With DFT (r2SCAN), we obtain for hexagonal SrGaSi (P-6m2, no. 187) a 4s orbital population per Ga atom (occupied states) of 1.1, a centre of gravity of the occupied Ga 4s states with respect to the Fermi energy of -7.75 eV, a 4p orbital population per Ga atom (occupied states) of 2.7, a centre of gravity of the occupied Ga 4p states with respect to the Fermi energy of -3.32 eV, a 3p orbital population per Si atom (occupied states) of 3.3 and a centre of gravity of the occupied Si 3p states with respect to the Fermi energy of -3.21 eV.